Computed values

Q: What does r²SCAN+U give for Ca2Hg2FeO5 [R-3m]?
A: The volume of the conventional unit cell (hexagonal axes, Z = 6) is 958.8 Å³.

Task: estimate the GGA-PBEsol result for Ti3Ni2Ga [P4/mmm].
Answer: volume of the conventional unit cell 82.93 Å³, number of formula units Z 1 and volume per atom 13.82 Å³

Q: What does GGA-PBEsol give for Nb2PSe2 [P63/mmc]?
A: The volume of the conventional unit cell is 186.2 Å³ and the number of atoms in the cell is 10.

Q: What does GGA-PBEsol give for ZrTa2Hf3 [P4/mmm]?
A: The volume of the conventional unit cell is 120.8 Å³ and the number of formula units Z is 1.

Task: estimate the r²SCAN result for Sc2O3 [R-3].
Answer: volume of the conventional unit cell (hexagonal axes, 30 atoms) 368.9 Å³

Task: estimate the GGA-PBEsol result for W3MoRu2 [Cmmm].
Answer: volume of the conventional unit cell 179.5 Å³ and number of formula units Z 2

Task: estimate the GGA-PBEsol result for MgSe [R3m].
Answer: volume of the conventional unit cell (hexagonal axes) 470.6 Å³ and number of formula units Z 9

Q: What does r²SCAN+D4 give for In3Ga3P2As4 [Pm]?
A: The volume of the conventional unit cell (Z = 1) is 292.0 Å³.

Task: estimate the GGA-PBEsol result for HfPtNiIn [F-43m].
Answer: volume of the conventional unit cell 261.4 Å³ and number of atoms in the cell 16

Q: What does PET-OMat-S (machine-learned potential) give for Hg6SeS2Te3 [P31m]?
A: The volume of the conventional unit cell is 390.4 Å³ and the number of formula units Z is 1.

Task: estimate the GGA-PBEsol result for RaIrPtSe2O4 [C2].
Answer: volume of the conventional unit cell (Z = 2) 335.2 Å³

Task: estimate the PET-MAD-S 1.6 (machine-learned potential) result for Ti6AgAu [Pm-3].
Answer: volume of the conventional unit cell (Z = 1) 133.3 Å³ and volume per atom 16.67 Å³

Task: estimate the r²SCAN result for Co5Ni [P-62m].
Answer: volume of the conventional unit cell (6 atoms) 63.48 Å³ and volume per atom 10.58 Å³

Task: estimate the r²SCAN+rVV10 result for Cu2NiWS5 [I-42m].
Answer: volume of the conventional unit cell (72 atoms) 1439 Å³ and volume per atom 19.99 Å³

Task: estimate the AM05 result for LuBr2 [Fm-3m].
Answer: volume of the conventional unit cell (12 atoms) 316.1 Å³

Task: estimate the GGA-PBE result for HfMoCN [P3m1].
Answer: volume of the conventional unit cell 44.11 Å³ and number of atoms in the cell 4

Task: estimate the CHGNet 0.3.0 (machine-learned potential) result for kagome iron germanide.
Answer: volume of the conventional unit cell 86.46 Å³ and number of atoms in the cell 6

Task: estimate the r²SCAN+U result for NiMn5(PO4)6 [R3].
Answer: volume of the conventional unit cell (hexagonal axes, Z = 3) 1265 Å³

Task: estimate the GGA-PBEsol result for TlTaF6 [R-3m].
Answer: volume of the conventional unit cell (hexagonal axes) 423.8 Å³ and number of formula units Z 3

Q: What does PET-OMat-S (machine-learned potential) give for TaNi2 [I4/mmm]?
A: The volume of the conventional unit cell (6 atoms) is 79.16 Å³.

Task: estimate the r²SCAN result for YMg2In3 [Cmmm].
Answer: volume of the conventional unit cell 282.2 Å³, number of formula units Z 2 and volume per atom 23.52 Å³

Q: What does GGA-PBEsol give for InCu7O4 [C2/m]?
A: The volume of the conventional unit cell is 332.9 Å³, the number of atoms in the cell is 24 and the volume per atom is 13.87 Å³.

Q: What does r²SCAN give for BaTh2Pd3P3 [P-6m2]?
A: The volume of the conventional unit cell is 195.5 Å³, the number of formula units Z is 1 and the volume per atom is 21.72 Å³.

Task: estimate the r²SCAN result for SrScZrN3 [P2/c].
Answer: volume of the conventional unit cell 644.2 Å³ and number of atoms in the cell 48

Q: What does r²SCAN+rVV10 give for Mo3O9·H2O [Cm]?
A: The volume of the conventional unit cell (30 atoms) is 355.5 Å³ and the volume per atom is 11.85 Å³.

Q: What does DFT-LDA give for InGaAlP2As [Cm]?
A: The volume of the conventional unit cell is 533.5 Å³ and the number of atoms in the cell is 24.

Q: What does r²SCAN give for Ir2Cu3Ge2 [Ibam]?
A: The volume of the conventional unit cell (28 atoms) is 372.1 Å³ and the volume per atom is 13.29 Å³.

Task: estimate the GGA-PBE result for Ni2NbAl [Fm-3m].
Answer: volume of the conventional unit cell 215.4 Å³ and number of formula units Z 4

Task: estimate the r²SCAN result for potassium aluminum molybdate [P-3m1].
Answer: volume of the conventional unit cell 187.7 Å³ and number of atoms in the cell 12

Q: What does r²SCAN+U+rVV10 give for Tl2WBr6 [I4/m]?
A: The volume of the conventional unit cell (18 atoms) is 547.4 Å³.

Q: What does r²SCAN+U give for manganese dioxide [P2/m]?
A: The volume of the conventional unit cell is 119.2 Å³ and the number of atoms in the cell is 12.

Task: estimate the SCAN result for scandium polonide [P63/mmc].
Answer: volume of the conventional unit cell (Z = 2) 110.9 Å³